Computed values

Task: estimate the MACE-MPA-0 (machine-learned potential) result for MgSiO3 (space group C2/m).
Answer: volume of the unit cell (Z = 4) 188.6 Å³ and volume per atom 9.432 Å³

Q: What does r²SCAN+rVV10 give for CsLaPb3Te5 (space group R3m)?
A: The unit cell volume (hexagonal axes) is 1147 Å³ and the number of atoms in the cell is 30.

Q: What does r2SCAN give for ordered Zn0.5Hg0.5S (space group Pmc2_1)?
A: The unit cell volume is 180.7 Å³ and the number of atoms in the cell is 8.

Task: estimate the PET-MAD-S 1.6 (machine-learned potential) result for GaPt2SiZn4 (space group P-6).
Answer: unit cell volume 367.1 Å³ and number of formula units Z 3

Q: What does r2SCAN give for AuHfNZr (space group Cmcm)?
A: The unit-cell volume (16 atoms) is 252.0 Å³.

Q: What does r2SCAN give for NiGa12O19 (space group P1)?
A: The unit cell volume is 334.7 Å³ and the number of formula units Z is 1.

Task: estimate the r2SCAN result for ZnTe (zinc telluride).
Answer: volume of the conventional unit cell (Z = 4) 226.6 Å³

Task: estimate the HSE06 result for CsCuSe (space group Cmcm).
Answer: unit cell volume (Z = 4) 451.3 Å³ and volume per atom 37.61 Å³

Q: What does r²SCAN+rVV10 give for FeGeScSe5 (space group Pmn2_1)?
A: The cell volume (Z = 2) is 389.6 Å³.

Q: What does TM give for chalcopyrite copper aluminum diselenide?
A: The conventional cell volume is 339.9 Å³ and the number of atoms in the cell is 16.

Task: estimate the r2SCAN result for Se4SiV2 (space group Pnma).
Answer: unit-cell volume (28 atoms) 608.4 Å³

Q: What does PBE give for zinc blende GeSi (space group F-43m)?
A: The volume of the conventional unit cell is 175.6 Å³ and the number of formula units Z is 4.

Task: estimate the r2SCAN result for NdVO4 (neodymium vanadate) (space group I4_1/amd).
Answer: unit cell volume 348.7 Å³, number of formula units Z 4 and volume per atom 14.53 Å³

Q: What does r²SCAN+SOC give for In2PSb (space group P3m1)?
A: The unit cell volume is 363.4 Å³, the number of formula units Z is 3 and the volume per atom is 30.28 Å³.

Task: estimate the BEEF-vdW result for SiO2 (silica) (space group C2).
Answer: unit-cell volume (24 atoms) 415.9 Å³

Task: estimate the r2SCAN result for BaMgMo2O8 (space group P-3m1).
Answer: unit cell volume 202.0 Å³ and number of formula units Z 1

Task: estimate the WC result for IrGe (space group P63/mmc).
Answer: unit cell volume 64.42 Å³ and number of formula units Z 2

Q: What does PBE+D3(BJ) give for BiSbSe2Te (space group R3m)?
A: The cell volume (hexagonal axes) is 433.3 Å³ and the number of formula units Z is 3.

Q: What does PBEsol give for FeIn2O4 (space group Fd-3m)?
A: The unit cell volume is 718.6 Å³, the number of atoms in the cell is 56 and the volume per atom is 12.83 Å³.

Q: What does r²SCANh give for BiLa12O28Sb3 (space group C2/m)?
A: The cell volume is 1330 Å³ and the number of atoms in the cell is 88.

Task: estimate the PBEsol result for FeGaSnZr6 (space group P-6).
Answer: unit cell volume (9 atoms) 179.4 Å³

Task: estimate the r2SCAN result for CFe2Ta (space group I4/mmm).
Answer: unit cell volume (Z = 2) 95.12 Å³

Task: estimate the r2SCAN result for corundum-type gallium oxide.
Answer: unit-cell volume (hexagonal axes) 289.2 Å³ and number of formula units Z 6

Task: estimate the PBEsol result for BiSc3Te2 (space group Cmcm).
Answer: cell volume 609.4 Å³ and number of formula units Z 4

Q: What does r2SCAN give for HfTi2ZrO8 (space group I-4)?
A: The volume of the unit cell (24 atoms) is 256.4 Å³.

Q: What does r2SCAN give for BaRu2Ga3 (space group Cmcm)?
A: The unit-cell volume is 471.8 Å³, the number of formula units Z is 4 and the volume per atom is 19.66 Å³.

Q: What does LDA give for InS (space group P-6m2)?
A: The volume of the unit cell is 199.8 Å³ and the number of formula units Z is 4.

Task: estimate the PBEsol result for Hf5Mg3N3Zr (space group Cm).
Answer: conventional cell volume (Z = 2) 407.9 Å³

Task: estimate the r²SCAN-L result for AlSc6Sn (space group P4/mmm).
Answer: unit cell volume 176.7 Å³ and number of formula units Z 1

Task: estimate the PBEsol result for BaSi2 (barium disilicide) (space group R-3m).
Answer: unit cell volume (hexagonal axes, 18 atoms) 459.4 Å³

Task: estimate the PET-OMAD-S (machine-learned potential) result for Al4In3P7 (space group R3m).
Answer: unit cell volume (hexagonal axes, 42 atoms) 944.0 Å³

Q: What does r2SCAN give for Ca(SCN)2 (calcium thiocyanate) (space group Immm)?
A: The volume of the unit cell is 266.6 Å³, the number of formula units Z is 2 and the volume per atom is 19.04 Å³.